DFT results

[PBEsol] GaSb3N4 [P-43m]: unit-cell volume = 131.0 Å³, number of atoms in the cell = 8